First-principles data

crystal; symmetry; system; functional; remark; transition level ε(0/-1) measured from the VBM [eV]; transition level ε(0/-1) measured down from the CBM [eV]
dirubidium tungstate (Rb2WO4); C2/m, no. 12; Ta_W; r²SCAN with HSE06 band edges; further charges may be stable; 2.53; 3.65